RuMnAs in P-62m, No. 189 / r²SCAN+rVV10 / mass density: 8.75 g/cm3 / decomposition energy ΔEd (compound minus competing phases): -84 meV atom⁻¹ / cohesive energy Ec: 4.80 eV/atom / DOS(EF): 0.21 per eV per atom